Simulation summary

1. skutterudite IrP3 (Im-3), O replacing P, in the growth that favours it most: r²SCAN with HSE06 band edges energy of formation for net charge 0 with the electron chemical potential at the VBM 2.39 eV, energy of formation for net charge -1 with the electron chemical potential at the VBM 2.51 eV, energy of formation for net charge -2 with the electron chemical potential at the VBM 3.37 eV, energy of formation for net charge -3 with the electron chemical potential at the VBM 4.43 eV